| Compound | Symmetry | Functional | Result |
|---|---|---|---|
| chalcopyrite AgInS2 | I-42d | GGA-PBEsol | cell volume V (16 atoms) 381.6 Å³; volume per atom 23.85 Å³ |
| Li₂SrSnS₄ | No. 121 | GGA-PBE | cell volume V 364.1 Å³; number of atoms in the cell 16 |